{"compound": "strontium copper gold silicide (SrCuAuSi2)", "space_group": "I-4m2", "method": "r2SCAN", "volume of the conventional unit cell [Å³]": 185.6, "number of atoms in the cell": 10}
{"compound": "potassium gold telluride (K2Au3Te3)", "space_group": "P63/mcm", "method": "r2SCAN", "unit cell volume (Z = 2) [Å³]": 564.0}
{"compound": "lithium hafnium phosphide (Li5HfP3)", "space_group": "C2/c", "method": "PBEsol", "cell volume V [Å³]": 623.0, "number of atoms in the cell": 36}
{"compound": "intermetallic HfNbMn2", "space_group": "P4/mmm", "method": "r2SCAN+rVV10", "cell volume V [Å³]": 58.99, "number of atoms in the cell": 4}